Mg2CdZnO4 (space group I-42m) was studied in r²SCAN + SOC, where its spin-splitting energy ΔE (VB) equals 0.00 meV and its energy separation of the spin-split conduction bands equals 0.00 meV. Sc2Cu3Au (space group P4mm) was studied in r²SCAN, where its mean Bader charge on scandium atoms equals 1.57 e, its mean Bader charge on copper atoms equals -0.64 e and its mean Bader charge on gold atoms equals -1.22 e.